compound & space group & theory & volume of the conventional unit cell [Å³] & number of formula units Z & volume per atom [Å³] \\
\hline
SrCrU$_2$N$_5$ & No. 71 & DFT (r2SCAN) & 241.7 & 2 & 13.43 \\